Computed values

Within r2SCAN meta-GGA, Ta2AuAl (P4mm) is found to have a unit-cell volume of 68.08 Å³ and a number of atoms in the cell of 4.
Within r2SCAN meta-GGA, Mn2Rh (Cmcm, #63) is found to have a cell volume V of 167.3 Å³, a number of formula units Z of 4 and a volume per atom of 13.94 Å³.